First-principles data

| crystal | space group | theory | result |
|---|---|---|---|
| CaAl2O4 | Fd-3m | r²SCAN | conventional cell volume (Z = 8) 602.3 Å³ |
| BaPbTe2 | P4/mmm, #123 | TPSSh | conventional cell volume (Z = 1) 157.8 Å³ |
| Mg3P2 | P-3m1, #164 | PET-OMat-S (machine-learned potential) | conventional cell volume 98.18 Å³; number of formula units Z 1 |
| SrCo2 | Fd-3m, #227 | r²SCAN | conventional cell volume (Z = 8) 417.8 Å³ |
| Nb2CrRu | Fm-3m, #225 | PET-OMAD-S (machine-learned potential) | conventional cell volume (Z = 4) 239.2 Å³ |
| NbV2Si6 | C222, #21 | PET-OMat-S (machine-learned potential) | conventional cell volume 243.6 Å³; number of atoms in the cell 18; volume per atom 13.53 Å³ |
| ordered Zr0.5Ti0.5O2 | Cmmm, #65 | SevenNet-0+D3(BJ) (machine-learned potential) | conventional cell volume 141.9 Å³; number of atoms in the cell 12 |
| α-YSF | - | optB86b-vdW | conventional cell volume (Z = 2) 96.48 Å³; volume per atom 16.08 Å³ |
| CdVI4 | C2/m, #12 | r2SCAN+U+rVV10 | conventional cell volume (Z = 2) 412.1 Å³ |
| cubic PbTiO3 | Pm-3m | GGA-PBEsol | conventional cell volume 60.30 Å³; number of atoms in the cell 5 |
| D023 HfAl3 | - | PET-OMat-S (machine-learned potential) | conventional cell volume (Z = 4) 274.5 Å³ |
| Sn2GeS3 | P-3m1, #164 | GGA-PBE | conventional cell volume (Z = 1) 139.2 Å³ |
| SrRh2SnSb | P4/nmm, #129 | r²SCAN | conventional cell volume (10 atoms) 219.9 Å³; volume per atom 21.99 Å³ |
| Mo2S2SeTe | P3m1 | r2SCAN+rVV10 | conventional cell volume (6 atoms) 122.7 Å³; volume per atom 20.45 Å³ |
| Mg2STe | P3m1, #156 | GGA-PBEsol | conventional cell volume 110.0 Å³; number of formula units Z 1; volume per atom 27.50 Å³ |
| α-NaVO3 | - | HSE | conventional cell volume 571.6 Å³; number of formula units Z 8 |
| Pb2ZnF6 | C2/c, #15 | HSE | conventional cell volume (36 atoms) 529.9 Å³; volume per atom 14.72 Å³ |
| SrGa4As4 | P-3m1 | r²SCAN | conventional cell volume 213.8 Å³; number of formula units Z 1 |
| CdMg3TeSSe2 | Amm2, #38 | r²SCAN | conventional cell volume 441.4 Å³; number of atoms in the cell 16; volume per atom 27.59 Å³ |
| ZrSnPtS6 | P-31c, #163 | rev-vdW-DF2 | conventional cell volume (18 atoms) 399.6 Å³ |
| B1 LiCl | - | GGA-PBEsol | conventional cell volume (Z = 4) 130.5 Å³; volume per atom 16.32 Å³ |
| Cu2GeS2Se | Imm2, #44 | HSE | conventional cell volume 236.4 Å³; number of formula units Z 2 |
| ZrGa2-type TiAl2 | - | GGA-PBEsol | conventional cell volume 186.9 Å³; number of formula units Z 4 |
| chalcopyrite-type ZnSiP2 | - | DFT-LDA | conventional cell volume (16 atoms) 293.0 Å³ |